Computed values

Calculations on La2NiRh4Sb3 (space group P-4m2) with r2SCAN with spin–orbit coupling yield an orbital contribution to the Ni magnetic moment with spins oriented along the c axis of 0.079 μ_B and an orbital moment of Ni for a-axis magnetisation of 0.091 μ_B. With r2SCAN with spin–orbit coupling, we obtain for CoPt (space group Cmcm) a Co orbital moment for magnetization along the b axis of 0.050 μ_B. Calculations on MnIrZn2 (space group I4/mmm) with r2SCAN with spin–orbit coupling yield an orbital moment of Zn for a-axis magnetisation of -0.001 μ_B. Calculations on Mg2MnTi3S8 (space group R-3m) with r2SCAN with spin–orbit coupling yield an orbital contribution to the Ti magnetic moment with spins oriented along the c axis of -0.010 μ_B and an orbital moment of Ti for a-axis magnetisation of -0.013 μ_B. Calculations on YCo2SiP (space group I4mm) with r2SCAN with spin–orbit coupling yield an orbital contribution to the Co magnetic moment with spins oriented along the c axis of 0.022 μ_B. Calculations on MnFeSi4 (space group P4/mmm) with r2SCAN with spin–orbit coupling yield an orbital contribution to the Mn magnetic moment with spins oriented along the c axis of 0.004 μ_B, an orbital contribution to the Fe magnetic moment with spins oriented along the c axis of -0.004 μ_B and an orbital moment of Fe for a-axis magnetisation of -0.004 μ_B. Calculations on Co2NiPd6 (space group C2/m) with r2SCAN with spin–orbit coupling yield a Co orbital moment for magnetization along the b axis of 0.075 μ_B and a Ni orbital moment for magnetization along the b axis of 0.066 μ_B. With r2SCAN with spin–orbit coupling, we obtain for Fe3Co4Rh (space group P4/mmm) an orbital contribution to the Co magnetic moment with spins oriented along the c axis of 0.058 μ_B and an orbital moment of Co for a-axis magnetisation of 0.061 μ_B. Calculations on RaFe2Se4 (space group I4/m) with r2SCAN with spin–orbit coupling yield an orbital contribution to the Fe magnetic moment with spins oriented along the c axis of 0.065 μ_B. With r2SCAN with spin–orbit coupling, we obtain for Ti2Mn5AlB2 (space group P4/mbm) an orbital contribution to the Ti magnetic moment with spins oriented along the c axis of -0.009 μ_B and an orbital moment of Ti for a-axis magnetisation of -0.010 μ_B. With r2SCAN with spin–orbit coupling, we obtain for La2AlVO6 (space group P21/c) a V orbital moment for magnetization along the b axis of -0.037 μ_B. Calculations on AgRhF6 (space group Fm-3m) with r2SCAN with spin–orbit coupling yield an orbital moment μL of Ag with magnetisation parallel to [1 −1 −1] of 0.020 μ_B, an orbital moment μL of Rh with magnetisation parallel to [1 −1 −1] of 0.060 μ_B, an orbital moment μL of F with magnetisation parallel to [1 −1 −1] of 0.005 μ_B, an orbital moment μL of Ag with magnetisation parallel to [110] of 0.036 μ_B, an orbital moment μL of Rh with magnetisation parallel to [110] of 0.153 μ_B and an orbital moment μL of F with magnetisation parallel to [110] of 0.012 μ_B.